NiCu (Pm-3m, no. 221) | LDA | unit-cell volume 20.87 Å³ | number of formula units Z 1 | volume per atom 10.43 Å³
RuCoNiSi6 (P3m1, no. 156) | PBE | cell volume 123.7 Å³ | number of atoms in the cell 9
CuCd2InS4 (Cm, no. 8) | PBEsol+D3(BJ) | unit cell volume 352.9 Å³ | number of atoms in the cell 16 | volume per atom 22.05 Å³
α-Cs2MoO4 (Pnma) | r2SCAN+rVV10 | unit cell volume 624.7 Å³ | number of formula units Z 4
LaLuSc2Te6 (Cmc21) | HSE06 | cell volume (Z = 4) 1384 Å³
Ta3Au (P4/nmm, no. 129) | r2SCAN | cell volume 142.1 Å³ | number of formula units Z 2
PtPd (C2/m) | PET-OMAD-S (machine-learned potential) | volume of the conventional unit cell 117.7 Å³ | number of atoms in the cell 8
TbMg2Ru (P4mm, no. 99) | r2SCAN | unit cell volume 167.1 Å³ | number of formula units Z 2
BaLaGaReO6 (P-43m, no. 215) | HSE06 | volume of the unit cell 500.0 Å³ | number of atoms in the cell 40
Zn2TeSe (P-4m2, no. 115) | r2SCAN | cell volume V 102.3 Å³ | number of formula units Z 1 | volume per atom 25.58 Å³
ZrNb3Al2C2 (P3m1, no. 156) | r2SCAN | volume of the conventional unit cell (Z = 1) 121.2 Å³
HgZnSSe (P3m1, no. 156) | Stillinger-Weber (force field) | unit cell volume 95.07 Å³ | number of atoms in the cell 4 | volume per atom 23.77 Å³
La2Ir2Ni (Immm, no. 71) | PET-OMat-S (machine-learned potential) | cell volume V (Z = 2) 211.9 Å³
CaBi2 (Cmcm, no. 63) | rVV10 | volume of the conventional unit cell 383.3 Å³ | number of atoms in the cell 12
Zn2STe (R3m) | PBE+D3(BJ) | volume of the unit cell (hexagonal axes, 12 atoms) 282.6 Å³ | volume per atom 23.55 Å³
HfV2N3 (P-6m2, no. 187) | PET-MAD-S 1.6 (machine-learned potential) | volume of the unit cell (Z = 2) 114.2 Å³
MgCu2-type TmAl2 | MACE-MPA-0 (machine-learned potential) | volume of the unit cell (24 atoms) 474.9 Å³
RbAuO (I4/mmm, no. 139) | r2SCAN | cell volume V (24 atoms) 577.9 Å³
BiAlS3 (Pnma, no. 62) | r2SCAN | conventional cell volume (Z = 4) 429.6 Å³ | volume per atom 21.48 Å³
Ni21Zn2B20 (I4/mmm, no. 139) | r2SCAN | unit-cell volume 720.7 Å³ | number of atoms in the cell 86
EuAgBi (P63/mmc, no. 194) | PET-OMat-S (machine-learned potential) | unit cell volume (Z = 2) 174.7 Å³
half-Heusler TiPtGe (F-43m) | PBE | conventional cell volume (Z = 4) 215.7 Å³
Ba2AgTaO5 (Cmmm, no. 65) | r2SCAN | cell volume V 292.3 Å³ | number of atoms in the cell 18
LiSr2BiTe (P4/nmm, no. 129) | vdW-DF3-opt2 | volume of the unit cell (Z = 2) 320.0 Å³